DFT results

r²SCAN+rVV10 run on AlSb(110) [F-43m] on a Nb2O5(100) [C2/c] substrate finished: work of separation W_sep = 0.65 J/m2, smallest cross-interface atomic separation = 1.81 Å, dipole-induced potential shift at the interface = -0.38 eV
r²SCAN+rVV10 run on Al(110) [Fm-3m] on a Sc2Te3(001) [Fddd] substrate (remark: this method failed a lab check: work of separation) finished: work of separation W_sep = 0.652 J/m2